DFT results

Crystal  Symmetry  Method  Result
matlockite-type SrFBr  -  WC  cell volume (6 atoms) 127.4 Å³; volume per atom 21.24 Å³
SrMgPF  Cmcm  r2SCAN  volume of the unit cell (Z = 4) 366.7 Å³